DFT results

RbCaInCl6 (P-31c) by r2SCAN+rVV10 -> me* 1.10 m0